{"formula": "Ba2Sb2As", "sg": "#71", "xc": "r²SCAN+rVV10", "shear modulus [GPa]": 22.0, "Young's modulus [GPa]": 56.2, "Poisson ratio": 0.28, "density [g/cm³]": 5.86, "hydrostatic bulk modulus [GPa]": 41.4, "universal anisotropy index": 0.73}
{"formula": "Ba2BiTcO6", "sg": "I4/m", "xc": "DFT-r2SCAN", "nearest neighbours (Tc–O) [Å]": 1.94, "nearest neighbours (Bi–O) [Å]": 2.31, "nearest neighbours (Ba–O) [Å]": 2.79}
{"formula": "Mg6In2Ga", "sg": "#189", "case": "neutral V_Mg (13-fold site), 27-site supercell, all Δμ = 0 relative to the elemental phases", "xc": "DFT-HSE06", "remark": "doubtful: it includes the strain energy of another functional's geometry", "formation energy [eV]": 0.85}
{"formula": "La4SBr5", "sg": "#12", "xc": "r²SCAN+rVV10", "permittivity at 633 nm (ε1)": -1.1, "permittivity at 633 nm (ε2)": 5.8}
{"formula": "SrIrNi", "sg": "#74", "xc": "SevenNet-0 (machine-learned potential)", "shear modulus (Hill average) [GPa]": 28.28, "Young's modulus (Hill average) [GPa]": 77.28, "Poisson's ratio (Hill average)": 0.366, "longitudinal speed of sound in a polycrystal [km/s]": 3.620, "transverse speed of sound in a polycrystal [km/s]": 1.662, "elastic Debye temperature [K]": 211.6}
{"formula": "Mg2CdZnO4", "sg": "R3m", "xc": "GW (G0W0 from HSE06)", "theoretical band gap [eV]": 3.73}
{"formula": "NaRhS2", "sg": "#166", "xc": "DFT (LDA)", "elastic constant C13 [GPa]": 48.77, "elastic constant C33 [GPa]": 82.47, "elastic constant C44 [GPa]": 32.12, "Poisson's ratio (Hill average)": 0.287, "longitudinal speed of sound in a polycrystal [km/s]": 5.238, "transverse speed of sound in a polycrystal [km/s]": 2.863}
{"formula": "Cu4AgSn", "sg": "#216", "xc": "DFT-r2SCAN", "reflectance (450 nm) [%]": 62, "reflectance (550 nm) [%]": 64, "reflectance (633 nm) [%]": 70, "reflectance (650 nm) [%]": 68}
{"formula": "P42/nmc ZrO2(101) on monolayer MoS2", "xc": "r²SCAN+rVV10", "remark": "this method missed its lab check", "static permittivity of the film's bulk crystal along the normal": 49.9, "electronic permittivity of the film's bulk crystal along the normal": 5.11}
{"formula": "PdAsS", "sg": "Pca21", "xc": "DFT-r2SCAN", "formation energy [eV per atom]": -0.40}
{"formula": "Hf3Pd2NiGaAl2", "case": "slab model of the (010) surface, ~12 Å slab cut parallel to {10-10} of the hexagonal parent structure, with Cu occupying the outermost Pd sites", "xc": "DFT-HSE06", "work function [eV]": 3.94}
{"formula": "Ca4MnO5", "sg": "#166", "case": "temperature: 300, grain: 50", "xc": "DFT-r2SCAN", "share of the heat-carrying phonons' scattering that is by four-phonon collisions at 300 K by the Boltzmann equation in r2SCAN [%]": 20.1, "free path beyond which half of the heat is carried at 300 K by the Boltzmann equation in r2SCAN [nm]": 5.7, "share of the lattice thermal conductivity in r2SCAN at 300 K that is left in grains of 50 nm [%]": 81.3}
{"formula": "SnMo6Se8(10-11)", "sg": "#148", "case": "half a plane of Sn termination above Se", "xc": "DFT-r2SCAN", "surface energy [J/m²]": 0.31}
{"formula": "Ag4SbSe", "sg": "#123", "xc": "DFT-r2SCAN", "formation energy [eV per atom]": 0.01}
{"formula": "Cd3Sn3S4Se2", "sg": "#156", "xc": "PET-OMat-S (machine-learned potential)", "lowest optical phonon at the zone centre (negative if imaginary) [cm⁻¹]": 26.88}
{"formula": "Bi2O2(SO3)", "sg": "#1", "case": "(10-1) face", "xc": "r²SCAN+rVV10", "surface energy [J/m²]": 0.56}
{"formula": "In2Te2Se", "sg": "I41md", "xc": "r²SCAN+rVV10", "remark": "has imaginary modes", "most imaginary phonon frequency [cm-1]": -10, "highest phonon frequency [cm-1]": 236, "highest longitudinal phonon frequency at gamma [cm-1]": 234}
{"formula": "Ca2MgSn", "sg": "P4/mmm", "xc": "DFT-r2SCAN", "wavelength (dip in reflectance) [nm]": 700, "reflectance (dip in reflectance) [%]": 51}
{"formula": "Pd2AuGa4", "sg": "#12", "xc": "DFT-r2SCAN", "absorption of a small sphere in water (400 to 700 nm) [μm²/μm³]": 17, "absorption of a small sphere in water (700 to 1350 nm) [μm²/μm³]": 4.6}
{"formula": "Li4Mn3OF11(001)", "sg": "#1", "xc": "r²SCAN+U", "remark": "may be polar", "surface energy [J/m²]": 0.44}
{"formula": "Sr2Zr7O16", "sg": "#148", "case": "Zr_i, under the most favorable growth conditions for the defect", "xc": "r²SCAN with HSE06 band edges", "remark": "further charges may be stable", "formation energy with Fermi level at valence band top (charge +4) [eV]": -11.25, "formation energy with Fermi level at valence band top (charge +3) [eV]": -7.67, "formation energy with Fermi level at valence band top (charge +2) [eV]": -4.02, "formation energy with Fermi level at valence band top (charge +1) [eV]": 0.14}
{"formula": "tetragonal YOF", "case": "Y_i", "xc": "DFT-HSE06", "transition level above valence band (0/-1) [eV]": 5.88, "transition level below conduction band (0/-1) [eV]": 0.75}
{"formula": "Ni7PtSi8", "sg": "P-1", "xc": "DFT-r2SCAN", "bulk modulus [GPa]": 182}
{"formula": "LaIn2Sn2", "sg": "#63", "xc": "DFT-r2SCAN", "interband ε2 (0.5 eV)": 137, "interband ε2 (0.75 eV)": 89, "interband ε2 (1 eV)": 61, "interband ε2 (1.25 eV)": 40, "interband ε2 (1.5 eV)": 31, "interband ε2 (2 eV)": 22}